Crystal  Space group  Case  Method  Remark  Formation energy [eV]
Mo2Ru3Si3Ge2  P2/m  neutral Si vacancy (next to 2 Ge, 2 Mo, 6 Ru and 4 Si), 30-atom cell, from the pure elements  LDA  doubtful: it includes the strain energy of another functional's geometry  2.09